First-principles data

Q: What does PBE give for Cs4FeO4 (I-4)?
A: The total magnetic moment is 0.00 μB/formula unit.

Q: What does r2SCAN give for CuMg₄O₅ (I4/mmm, No. 139)?
A: The total magnetic moment is 1.0 μB/formula unit.